CoIrSc₂ [Fm3̄m, #225] | DFT-LDA (remark: doubtful: it includes the strain energy of another functional's geometry) | formation energy: -0.8 eV per atom
Ce3Ga3Ge2O10S3 [P-62c] | DFT-LDA | formation energy: -2.3 eV per atom
HfZrCSb [P-6m2] | r2SCAN meta-GGA | formation energy: -0.9 eV per atom
MnCaBr₄Cl₂ [C2, #5] | DFT-LDA (remark: doubtful: it includes the strain energy of another functional's geometry) | formation energy: -1.6 eV per atom
AcGaP₂O₈ [P3̄, #147] | r2SCAN meta-GGA | formation energy: -2.8 eV per atom
ordered Cs₀.₅Na₀.₅ZnP [P3̄m1, #164] | r2SCAN meta-GGA | formation energy: -0.5 eV per atom
V2MoSe6 [P63/mmc] | r2SCAN+rVV10 | formation energy: -0.8 eV per atom
AlAsO₃ [R3̄, #148] | r2SCAN+rVV10 | formation energy: -2.3 eV per atom